r2SCAN with hybrid band edges gives amorphous Al$_{0.9}$Ga$_{0.1}$O$_{1.5}$ deposited on 4H-SiC (remark: a learned potential made the glass; this method failed a lab check: barrier for electrons) a conduction band discontinuity (Al$_{0.9}$Ga$_{0.1}$O$_{1.5}$ relative to 4H-SiC) of 0.46 eV. r2SCAN+rVV10 with HSE06 band edges predicts that a tetragonal BaNb$_{4}$O$_{6}$(100) contact on rhombohedral RbTmO$_{2}$(0001) (remark: this method failed a lab check: a barrier's change between two metals on one substrate; 4f levels left out) has a Schottky barrier height for electrons of 4.37 eV and a Schottky barrier height for holes of 0.75 eV. HSE06 gives Bi_Si substitutional impurity at the WSi$_{2}$(110)∥Si(001) interface (1.12×10¹⁴ per cm²) (remark: an idealized interface; the same calculation in r2SCAN failed its lab check) an electron injection barrier at the contact of 0.64 eV and a hole Schottky barrier height of 0.51 eV. r2SCAN+rVV10 with HSE06 band edges predicts that Fd-3m LiZn(100) on I41/a HfGeO4(001) (remark: this method failed a lab check: a barrier's change between two metals on one substrate) has a Schottky barrier height for electrons of 1.18 eV and a Schottky barrier height for holes of 5.06 eV. r2SCAN+rVV10 with HSE06 band edges predicts that Zr(0001) on La2O3(0001) (A-type sesquioxide structure) has a Schottky barrier height for electrons of 1.07 eV. r2SCAN+rVV10 with HSE06 band edges gives Cmcm NbB(111) on R3m InSe(0001) (remark: this method failed a lab check: a barrier's change between two metals on one substrate) a Schottky barrier height for electrons of 0.543 eV and a Schottky barrier height for holes of 0.581 eV. r2SCAN+rVV10 with HSE06 band edges predicts that a tetragonal IrO$_{2}$(101) contact on orthorhombic Al$_{4}$CO$_{4}$(010) (remark: this method failed a lab check: a barrier's change between two metals on one substrate) has a Schottky barrier height for electrons of 2.03 eV and a Schottky barrier height for holes of 3.18 eV. r2SCAN with HSE06 band edges predicts that the AlN(10$\bar{1}$0)/LaSn$_{3}$ interface (remark: this method failed its lab check) has a Schottky barrier height for electrons of 2.39 eV and a Schottky barrier height for holes of 3.22 eV.